First-principles data

## Sn2WS5Se (P3m1)
r2SCAN+rVV10 results
cell volume V (9 atoms): 196.4 Å³